C8H12NO5PS2 (P21/m) by r²SCAN+rVV10 → unit-cell volume (Z = 2) 599.7 Å³
Mn3Sn2 (Pnma) by HSE06 (remark: doubtful) → unit-cell volume (20 atoms) 416.0 Å³
A15 Ta3Ge (Pm-3n) by PBEsol → unit-cell volume (Z = 2) 134.0 Å³
Be (beryllium) (P63/mmc) by r2SCAN → unit-cell volume (2 atoms) 15.84 Å³